YPS (Pnma) by r2SCAN meta-GGA → crystallographic density D_x 4.20 g/cm³, formation energy ΔE_cp relative to the most competing phases -41 meV atom⁻¹, cohesive energy E_c 5.29 eV/atom
LiF (Fm-3m), -0.5% biaxial strain in the (111) plane by revPBE (remark: doubtful) → reciprocal of the direction-averaged inverse hole effective mass 2.365 m₀
Al2Nd2SrO7 (I4/mmm) by r2SCAN meta-GGA → crystallographic density D_x 6.42 g/cm³, formation energy ΔE_cp relative to the most competing phases -9 meV atom⁻¹
Cs2HF (P4/mmm) by r2SCAN+rVV10 → calculated band gap E_g 4.01 eV
VCoO4 (Fmm2) by r2SCAN meta-GGA (remark: the magnetic order is undecided) → largest site-resolved magnetic moment 0.12 Bohr magnetons, μ_0M_s 0.03 T, absolute value of the spin polarization at E_F 38 %, energy advantage of parallel spin alignment over the best alternative arrangement 2 meV per magnetic atom
SiN (P6_3/mmc) by r2SCAN+rVV10 → heat of formation -0.87 eV/atom
NiRbF4 (I4/mcm) by r2SCAN meta-GGA → average volume per atom 14.0 A^3/atom
TlNbOCl4 (C2) by r2SCAN+rVV10 → splitting between the top two valence bands at the VBM 0.80 eV, smallest vertical gap to the next band up among states near the conduction band edge 1.90 eV, minimum energy spacing between the highest and second-highest valence bands near the band edge 0.71 eV, avg. intralayer electron eff. mass 0.91 m₀
BeHg3F4 (I-4) by optB86b-vdW → crystallographic density D_x 7.20 g/cm³, formation energy ΔE_cp relative to the most competing phases 80 meV atom⁻¹
NbBa2KS4F2 (P-1) by r2SCAN+rVV10 with independent particles and HSE06's gap, at 589 nm → optical birefringence at λ = 589 nm (provided ħω is below the direct bandgap) 0.106, sub-direct-gap refractive index n(589 nm) 2.15
PtPdF6 (R-3) by DFT (PBE) → largest site-resolved magnetic moment 1.27 Bohr magnetons, μ_0M_s 0.21 T, energy advantage of parallel spin alignment over the best alternative arrangement 7 meV per magnetic atom [measured: saturation moment per atom 0.212 μB (LiSbF6 type, 4.2 K, magnetization vs 1/H)]
Mg4SbBr5 (C2/m) by HSE06 hybrid DFT → calculated E_g (direct) 1.25 eV